Simulation summary

SiHCl (Pnma)
functional: r2SCAN+rVV10
formation energy: -0.55 eV per atom